amorphous Si58B21Ca21 oxynitride with 29% N was studied in r2SCAN+rVV10 (remark: a learned potential made the glass), where its harmonic lattice specific heat CV at 500 K equals 0.972 J/g·K and its harmonic lattice specific heat CV at 600 K equals 1.04 J/g·K.

Within r2SCAN with HSE06 band edges, monoclinic In6S7 (P21/m) is found to have an n-type Fermi-level limit below the conduction band edge of 0.62 eV.

hexagonal SnTa3S6 (P63/mcm) was studied in PBEsol+SOC, where its intraband plasma frequency Ωp equals 2.3 eV, its rms Fermi velocity √⟨v_F²⟩ equals 0.41 ×10⁶ m/s, its Allen–Dynes logarithmically averaged phonon energy equals 17 meV, its root-mean-square phonon energy ħω_2 weighted by electron–phonon coupling equals 23 meV, its λ⟨(ħω)²⟩ equals 140 meV² and its phonon energy at which the cumulative electron-phonon coupling λ(ω) reaches half its total equals 16 meV.

Within r2SCAN+rVV10, the 99Ru nuclear gamma resonance (NGR) spectrum of monoclinic La2Ru (C2/m) is found to have an isomer shift (IS) at the Ru site relative to Ru metal of 0.16 mm/s, an electric quadrupole interaction parameter eQV_zz for ruthenium of -0.77 mm/s, an electric field gradient (EFG) Vzz at ruthenium nuclei of -9.95 ×10²¹ V/m² and a quadrupole asymmetry parameter for ruthenium of 0.58.

Within r2SCAN with HSE06 band edges, oxygen-site chlorine in cubic Li2Mg2P3O9N (P213) (site 12b at 0.01 0.89 0.21) is found to have a zero-phonon transition energy for hole capture by the q = -1 defect of 4.22 eV, an E_rel (h⁺ capture at q = -1) of 2.17 eV, a mean phonon energy ħω for hole capture at q = -1 of 46 meV, a lower bound to the Huang-Rhys S factor for hole capture at a centre in charge state -1 of 47.0, a classical hole capture barrier from the configuration coordinate diagram (initial charge -1) of 0.48 eV and a PL band maximum ħω_max for radiative capture of a VBM hole in charge state -1 of 2.05 eV.

tetragonal Tl2PtIBr5 (I4mm) was studied in r²SCAN (remark: doubtful), where its electron effective mass m* equals 0.42 mₑ.

N-type carriers in monoclinic Sr2Bi2O2S3 (C2/m) was studied in HSE06+SOC, where its (S²σ/τ)_max at T = 300 K equals 13 ×10¹⁰ W/(m K² s), its (S²σ/τ)_max at T = 600 K equals 27 ×10¹⁰ W/(m K² s) and its (S²σ/τ)_max at T = 900 K equals 36 ×10¹⁰ W/(m K² s).

r-BS (R-3m) (at 300 K) was studied in r2SCAN+rVV10, where its phonon frequency at 50% of cumulative κ_lat (grain size 100 nm) equals 204 cm⁻¹ and its phonon frequency at 90% of cumulative κ_lat (grain size 100 nm) equals 332 cm⁻¹.

Within HSE, a hydrogen interstitial in non-crystalline O66.67Ti33.33 (remark: this method missed its lab check; a learned potential made the glass; only 5 of 12 sites gave a value) is found to have a standard deviation of the vertical 0 → +1 trap level above the valence band edge, taken over sites of 0.08 eV.

o'-P2O5 (Pnma) was studied in GW (G0W0@r2SCAN), where its calculated E_gap equals 9.40 eV. Experiment gives P2O5 (amorphous) an optical gap of 8.6 eV (UV absorption edge).

Within r²SCAN, monoclinic Rh4InAs3 (Pm) is found to have a shear modulus of elasticity of 65 GPa and a tensile modulus of 172 GPa.

Within r2SCAN+U+rVV10, triclinic TiOSCl6 (P-1) is found to have an electron effective mass for density of states calculations of 7.6 mₑ, a CB effective density of states at 300 K of 5.2e+20 per cm³, an energy separation to the next conduction band of 0.01 eV, a hole mass of 3.4 mₑ, a mdh* of 3.6 mₑ and an effective density of states at the valence band edge at 300 K of 1.7e+20 per cm³.

A cadmium vacancy in tetragonal Cd2SnGeP4 (I-4) (site 2c at 0 0.5 0.25) was studied in r2SCAN with HSE06 band edges (remark: further charges may be stable), where its zero-phonon line for electron capture in charge state +1 equals 0.86 eV, its reorganization energy for electron capture by the q = +1 defect equals 0.23 eV, its mean phonon energy ħω for electron capture at q = +1 equals 24 meV, its lower-bound estimate of the Huang–Rhys parameter S for electron trapping in charge state +1 equals 9.5, its classical barrier for electron capture by multiphonon emission at a center of charge +1 equals 0.44 eV and its emission peak energy for radiative electron capture in charge state +1 equals 0.63 eV.

tetragonal Mg5Pd4Pt (P4/mmm) was studied in r²SCAN, where its real relative permittivity (n² − k²) at 633 nm equals -9.6 and its imaginary part of the relative permittivity at 633 nm equals 9.9.

Within r²SCAN, triclinic Li3PbMnO6 (P1) is found to have a hull distance of 153 meV per atom, an atomization energy per atom of 4.17 eV per atom, a density of 5.46 g cm⁻³ and a ΔHf (incl. SOC) of -1.620 eV per atom.

Within r2SCAN+rVV10, a (100) slab of rocksalt CaSe (Fm-3m) (terminated by CaSe over CaSe, from the bulk band edges) is found to have a surface ionization potential (IP) of 4.92 eV.

monoclinic C10H18P2Sn (C2/c) was studied in r2SCAN+rVV10, where its electron occupation of the 3p subshell per phosphorus atom equals 3.1, its occupied P 3p band center relative to the valence band maximum equals -2.74 eV, its electron occupation of the 1s subshell per hydrogen atom equals 0.6 and its occupied H 1s band center relative to the valence band maximum equals -5.00 eV.

triclinic LuPS4 (P-1) was studied in r2SCAN+rVV10 shifted to the HSE06 gap, where its refractive index in the long-wavelength limit equals 2.31, its optical permittivity ε_opt equals 5.33, its n(589 nm) equals 2.40, its long-wavelength refractive-index anisotropy equals 0.166, its optical anisotropy Δn (589 nm) equals 0.191 and its Abbe number (νd) equals 19.

monoclinic N3H (Cc) was studied in r2SCAN+rVV10, where its hull distance equals 549 meV per atom, its atomization energy per atom equals 3.79 eV per atom and its density equals 1.56 g cm⁻³.

Within HISS, orthorhombic Ag3AsS4 (Pmn21) is found to have a calculated gap between the highest occupied and lowest unoccupied levels of 2.309 eV.

Within HSE06+SOC, n-type carriers in cubic ordered Sr0.25Ca0.75O (Pm-3m) is found to have a Seebeck coefficient at 600 K and a carrier concentration of 1e+18 cm⁻³ of -616 μV/K, a Seebeck coefficient at 600 K and a carrier concentration of 1e+19 cm⁻³ of -418 μV/K, a Seebeck coefficient at 600 K and a carrier concentration of 1e+20 cm⁻³ of -226 μV/K and a Seebeck coefficient at 600 K and a carrier concentration of 1e+21 cm⁻³ of -74 μV/K.

orthorhombic Pd4GeP (Pnma) was studied in r²SCAN, where its 4d-projected local density of states at the Fermi level per eV per palladium atom equals 0.20, its 4s-projected local density of states at the Fermi level per eV per germanium atom equals 0.097, its 4p-projected local density of states at the Fermi level per eV per germanium atom equals 0.25 and its 3p-projected local density of states at the Fermi level per eV per phosphorus atom equals 0.36.

tetragonal FeNi2Ga3 (P4/mmm) was studied in r²SCAN, where its ħω_p equals 4.09 eV, its vF,rms equals 4.78 ×10⁵ m/s, its electrical resistivity times electron MFP equals 15.0 ×10⁻¹⁶ Ω m², its lowest Drude plasma frequency equals 3.90 eV, its maximum plasma frequency equals 4.43 eV and its product of resistivity and electron mean free path along the most favourable axis equals 13.9 ×10⁻¹⁶ Ω m².

triclinic C8H8ClN3S (P-1) was studied in r2SCAN+rVV10, where its elastic tensor component C45 equals -2.1 GPa, its elastic tensor component C46 equals -0.1 GPa and its elastic tensor component C56 equals 4.0 GPa.

cubic Sr2RhHfO6 (Fm-3m) was studied in r²SCAN, where its bare intraband plasma frequency ħω_p equals 2.01 eV, its lowest-energy plasmon equals 0.97 eV, its transparency window width above the plasmon energy equals 3.23 eV, its solar absorptance αs (opaque) equals 81 %, its visible light transmittance of a 10 nm film equals 89 % and its average interband dielectric loss factor ε″ over the 800–2500 nm band equals 0.16.

Within r2SCAN+rVV10, monoclinic Rb2TmYTe4 (P2/m) is found to have an electron effective mass for density of states calculations of 1.1 mₑ, a CB effective density of states at 300 K of 2.8e+19 per cm³, an energy separation to the next conduction band of 0.01 eV, a hole mass of 0.53 mₑ, a mdh* of 1.1 mₑ and an effective density of states at the valence band edge at 300 K of 2.7e+19 per cm³.

Within r2SCAN with HSE06 band edges, Tb on Er's site in KErO2 (R-3m) (in the growth that favours it most) is found to have a midgap formation energy of -0.02 eV.

Within r²SCAN, orthorhombic Mn3Ga2Al (Cmmm) is found to have a bulk elastic modulus of 100 GPa.

Within SCAN+rVV10, monoclinic V3Si4Ge2 (C2) is found to have a DOS within ~0.2 eV of EF of 0.546 states/eV per atom.

monoclinic K3ScPu2S6 (C2/m) was studied in r2SCAN+rVV10, where its electron occupation of the 3p subshell per potassium atom equals 6.0, its occupied K 3p band center relative to the valence band maximum equals -14.17 eV, its electron occupation of the 3d subshell per scandium atom equals 1.5, its electron occupation of the 6d subshell per plutonium atom equals 2.0, its electron occupation of the 5f subshell per plutonium atom equals 5.3 and its occupied Pu 5f band center relative to the valence band maximum equals -0.60 eV.

Within r2SCAN+U, rhombohedral LaCr3(BO3)4 (R32) (at 300 K) is found to have a κph of 8.7 W m-1 K-1, a κ_lat without phonon-isotope scattering of 8.7 W m-1 K-1, a lattice thermal conductivity at a crystallite size of 100 nm of 6.2 W m-1 K-1, a thermal diffusivity α (lattice only) of 3.4 mm²/s, a constant-volume heat capacity of 2.55 MJ/(m³ K) and a specific-heat-weighted anharmonic phonon linewidth in percent of frequency of 0.98.

Within GGA-PBEsol, Cd5OTe4 (I-4m2) (at 0.5 GPa) is found to have a hole effective mass (harmonic mean over directions) of 0.709 mₑ.